Calculated properties

| compound | symmetry | functional | linear dichroism at the S 1s absorption edge [Mb] | energy of the first S K-edge peak below the conduction band minimum (BSE) [eV] |
|---|---|---|---|---|
| Ag2CdSnSeS3 | Cm, #8 | BSE on r2SCAN | 0.22 | -0.3 |